First-principles data

Formula & Space group & Method & r2SCAN Eg w/ SOC [eV] \\
\hline
Br2H6N2Pb & #12 & r²SCAN with spin–orbit coupling & 3.03 \\
Li2ZrSe2S & Immm & r²SCAN with spin–orbit coupling & 0.84 \\
NaHgGaF6 & P-31c & r²SCAN with spin–orbit coupling & 3.40 \\
CaNa6O4 & #186 & r²SCAN with spin–orbit coupling & 2.79 \\